Simulation summary

compound  space group  system  method  magnetic moment [μ_B/atom]
CuMn7N2  #123  -  r2SCAN+SOC  2.48
(101)-oriented alpha″-Fe8N surface  -  film thickness 8.3 Å  PBEsol  2.08
skutterudite Ge12LaPt4  -  -  r2SCAN  0.00
O4VZn2  #74  -  r2SCAN  0.00